Computed values

| formula | space group | theory | field gradient Vzz (Sn) [×10²¹ V/m²] | field gradient's asymmetry (Sn) |
|---|---|---|---|---|
| YV₆Sn₂Ge₄ | P6/mmm, hexagonal | r²SCAN | 4.48 | 0.00 |